Calculated properties

K4HI2Cl (space group P2/m) was studied in r2SCAN+rVV10, where its computed direct band gap with SOC equals 4.26 eV.
Within r2SCAN+rVV10, RbBa2LaTe4 (space group P2/m) is found to have a computed direct band gap with SOC of 1.02 eV.
Within r2SCAN+rVV10, HgZnBr4 (space group I41/a) is found to have a computed direct band gap with SOC of 2.12 eV.
Within r2SCAN+rVV10, TlIn5Se8 (space group C2/m) is found to have a computed direct band gap with SOC of 1.48 eV.